TiV2Ir9 in P4/mmm
functional: DFT-r2SCAN
remark: metallic, and in good metals electrons carry most of the heat
bulk modulus divided by modulus of rigidity: 1.54
longitudinal sound velocity: 5.82 km s⁻¹
vt: 3.44 km s⁻¹
Debye-averaged speed of sound: 3.81 km s⁻¹
ΘD: 471 K
minimum lattice thermal conductivity: 1.2 W/(m·K)

RbAg2U2S6 in P-1
functional: r2SCAN+rVV10
magnitude of ms(U) with SOC: 1.46 μ_B

CsAgF3 in I4/mcm
functional: DFT-r2SCAN
maximum spin moment within an atomic sphere: 0.42 μ_B

zircon-type YbAsO4
functional: DFT-r2SCAN
maximum spin moment within an atomic sphere: 0.97 μ_B